DFT results

Crystal; Symmetry; System; Functional; Remark; Result
β-Ga2O3; -; calcium atom occupying a gallium lattice site adjacent to an aluminum atom occupying a gallium lattice site; hybrid DFT (HSE06); shallow levels aren't counted; "maximum stable defect charge q 1 e; lowest stable charge state -1 e"
molybdenite (MoS2); P63/mmc, No. 194; sulfur vacancy adjacent to a nitrogen atom occupying a sulfur lattice site; hybrid DFT (HSE06); shallow levels aren't counted; "maximum stable defect charge q 1 e; lowest stable charge state -1 e"
monoclinic ZrO2; P21/c; Cl on O's site next to Ga on Zr's site; hybrid DFT (HSE06); "the host may rearrange around Cl_O–Ga_Zr(+4); shallow levels aren't counted"; maximum stable defect charge q 4 e
tetragonal GeO2; -; antimony atom occupying a germanium lattice site adjacent to a fluorine atom occupying an oxygen lattice site; hybrid DFT (HSE06); shallow levels aren't counted; "maximum stable defect charge q 2 e; lowest stable charge state 0 e"
α-quartz SiO2; -; boron atom occupying a silicon lattice site; hybrid DFT (HSE06); shallow levels aren't counted; "maximum stable defect charge q 1 e; lowest stable charge state -1 e"
cubic diamond (C); -; magnesium at a substitutional site adjacent to arsenic at a substitutional site; hybrid DFT (HSE06); shallow levels aren't counted; "maximum stable defect charge q 1 e; lowest stable charge state -1 e"